crystal  symmetry  functional  result
CdMg₂Sb₂  P4₂/nmc, #137  r2SCAN+rVV10  volume of the conventional unit cell (Z = 8) 1173 Å³
TiSe₂O₆  P3̄, #147  r2SCAN+rVV10  unit cell volume (Z = 1) 125.0 Å³
VMnO₄  C2/c, #15  GGA-PBE  unit cell volume 304.3 Å³; number of atoms in the cell 24
cubic CdCsBr₃  -  r2SCAN meta-GGA  volume of the unit cell (5 atoms) 170.5 Å³; volume per atom 34.11 Å³
delafossite CuTaN2  R-3m  GGA-PBE  conventional cell volume (hexagonal axes, 12 atoms) 151.0 Å³; volume per atom 12.58 Å³
U₃Rb₄Se₁₀  I4/mmm, #139  r2SCAN+rVV10  cell volume 1142 Å³; number of atoms in the cell 34
In₃BAs₄  Pmm2, #25  r2SCAN+SOC  conventional cell volume 193.6 Å³; number of atoms in the cell 8
VW₃GeSi₇  P4mm, #99  PET-MAD-S 1.6 (machine-learned potential)  unit-cell volume (12 atoms) 159.8 Å³